Computed values

Rb₃TaO₄ (Pnma, #62)
functional: Boltzmann equation in r2SCAN
mean width of the phonons, as a share of their frequency, at 300 K by the Boltzmann equation in r2SCAN: 14.29 %

Zn₂V₂O₇ (P-1, #2)
functional: r2SCAN
density: 4.49 g/cm³
energy above competing phases: 34 meV/atom
cohesive energy: 5.14 eV/atom